formula & space group & case & method & remark & result \\
\hline
wurtzite AlN & P63mc & Cd on Al's site & HSE06 & shallow levels aren't counted & highest stable charge state 1 e; lowest stable q -1 e \\
rhombohedral CuCdF6 & R-3, #148 & - & r2SCAN & - & intraband plasma frequency 0.92 eV; root mean square (RMS) electron velocity on the Fermi surface 1.42 ×10⁵ m/s; resistivity–mean free path product (ρλ) 91.0 ×10⁻¹⁶ Ω m²; minimum plasma frequency 0.87 eV; max. plasma freq. 1.01 eV; ρ0λ along the best axis 76.5 ×10⁻¹⁶ Ω m² \\
tetragonal HfNiPtZn & I-4m2, #119 & - & r2SCAN & - & G-modulus 52.9 GPa; Young's modulus 145 GPa; Poisson's ratio (μ) 0.37; mass per unit volume 13.9 g/cm3; bulk modulus B 182 GPa; universal anisotropy index A^U 2.9 \\
orthorhombic SrRh2Zn3 & Cmcm, #63 & - & r2SCAN & - & E_f -0.5 eV/atom \\
Ta8Ir & I4/mmm & - & r2SCAN & - & spectral extent of optical hyperbolicity 0.00 eV; absorptive part ε2 of the interband dielectric function averaged from 800 to 2500 nm 46 \\
trigonal Rb3SrNi2F9 & P-3m1, #164 & - & r2SCAN+U & - & volume per atom 16 Å³ per atom \\
Fr3CsPt2H4 & Amm2 & +3% biaxial strain in the (100) plane & r2SCAN & - & lowest zone-center optical phonon frequency (negative if imaginary) 14.57 cm-1 \\
cubic NdMgCu4 & F-43m, #216 & - & r2SCAN & - & Re(ε) at 633 nm -9.7; absorptive part ε2 of the complex permittivity for 633 nm light 17 \\